tetragonal francium mercury chloride FrHgCl$_{2}$ [I4mm] was studied in r²SCAN+rVV10, where its valence-band separation E$_{v1}$ − E$_{v2}$ equals 0.84 eV.
Within r²SCAN+rVV10, rhombohedral sodium promethium telluride NaPmTe$_{2}$ [R$\bar{3}$m] is found to have a valence-band separation E$_{v1}$ − E$_{v2}$ of 0.00 eV.
cubic Li$_{3}$Bi was studied in r²SCAN, where its valence-band separation E$_{v1}$ − E$_{v2}$ equals 0.00 eV.
orthorhombic Tl$_{2}$ScIO$_{8}$ [Cmmm] was studied in r²SCAN, where its valence-band separation E$_{v1}$ − E$_{v2}$ equals 0.24 eV.
orthorhombic tantalum nickel selenide Ta$_{2}$Ni$_{3}$Se$_{8}$ [Pbam] was studied in r²SCAN, where its valence-band separation E$_{v1}$ − E$_{v2}$ equals 0.00 eV.
Within r²SCAN+rVV10, monoclinic C$_{6}$H$_{12}$F$_{6}$N$_{2}$OSi [P2$_{1}$] is found to have a valence-band separation E$_{v1}$ − E$_{v2}$ of 0.00 eV.
monoclinic cesium lanthanum yttrium sulfide Cs$_{3}$LaY$_{2}$S$_{6}$ [C2/m] was studied in r²SCAN+rVV10, where its valence-band separation E$_{v1}$ − E$_{v2}$ equals 0.00 eV.
tetragonal Cu$_{2}$ZnSiSe$_{4}$ [I$\bar{4}$] was studied in r²SCAN, where its valence-band separation E$_{v1}$ − E$_{v2}$ equals 0.01 eV.
Within r²SCAN+rVV10, orthorhombic K$_{2}$AsP$_{2}$ [Fmmm] is found to have a valence-band separation E$_{v1}$ − E$_{v2}$ of 0.91 eV.
Within r²SCAN+rVV10, orthorhombic lanthanum telluride LaTe$_{2}$ [Immm] is found to have a valence-band separation E$_{v1}$ − E$_{v2}$ of 0.06 eV.
Na2ZnPo2 [Ibam] was studied in r²SCAN+rVV10, where its valence-band separation E$_{v1}$ − E$_{v2}$ equals 0.00 eV.
RbSiAsS4 [P21/m] was studied in r²SCAN+rVV10, where its valence-band separation E$_{v1}$ − E$_{v2}$ equals 0.00 eV.
trigonal rubidium gallium tin fluoride RbGaSnF$_{6}$ [P3] was studied in r²SCAN, where its valence-band separation E$_{v1}$ − E$_{v2}$ equals 1.86 eV.
monoclinic C$_{14}$H$_{10}$N$_{2}$ [P2$_{1}$/c] was studied in r²SCAN+rVV10, where its valence-band separation E$_{v1}$ − E$_{v2}$ equals 0.00 eV.
triclinic barium tungsten nitride BaWN$_{3}$ [P1] was studied in r²SCAN, where its valence-band separation E$_{v1}$ − E$_{v2}$ equals 0.51 eV.
Within r²SCAN, trigonal thulium yttrium nitride TmY$_{2}$N$_{3}$ [P$\bar{3}$m1] is found to have a valence-band separation E$_{v1}$ − E$_{v2}$ of 0.00 eV.
Within r²SCAN+rVV10, trigonal Bi$_{2}$Se$_{2}$IBr [P3m1] is found to have a valence-band separation E$_{v1}$ − E$_{v2}$ of 0.17 eV.
monoclinic cesium rubidium gold arsenide Cs$_{3}$RbAu$_{2}$As$_{2}$ [Pm] was studied in r²SCAN+rVV10, where its valence-band separation E$_{v1}$ − E$_{v2}$ equals 0.81 eV.
Within r²SCAN+rVV10, CsNaAgBr3 [P21/m] is found to have a valence-band separation E$_{v1}$ − E$_{v2}$ of 0.00 eV.
rhombohedral CaMgPBr [R$\bar{3}$m] was studied in r²SCAN+rVV10, where its valence-band separation E$_{v1}$ − E$_{v2}$ equals 0.00 eV.
Within r²SCAN, tetragonal copper titanium sulfide Cu$_{4}$TiS$_{4}$ [I$\bar{4}$2m] is found to have a valence-band separation E$_{v1}$ − E$_{v2}$ of 0.00 eV.
Within r²SCAN, CsZn4Sb3O12 [No. 146] is found to have a valence-band separation E$_{v1}$ − E$_{v2}$ of 0.00 eV.
Nd2TiO5 [Pnma] was studied in r²SCAN, where its valence-band separation E$_{v1}$ − E$_{v2}$ equals 0.00 eV.
Within r²SCAN+rVV10, KGeBrF2 [P21/m] is found to have a valence-band separation E$_{v1}$ − E$_{v2}$ of 0.00 eV.